Computed values

compound  space group  method  unit-cell volume (hexagonal axes, Z = 3) [Å³]
LiMnIO6  R3  r²SCAN+U  271.9